crystal & space group & system & theory & computed energy gap [eV] \\
\hline
trigonal Sb(TeO$_3$)Br & P3m1, trigonal & - & hybrid DFT (HSE06) & 3.01 \\
rhombohedral NaNCO & R3m, rhombohedral & +1.5% biaxial strain in the (0001) plane & PBE0@PBE & 6.67 \\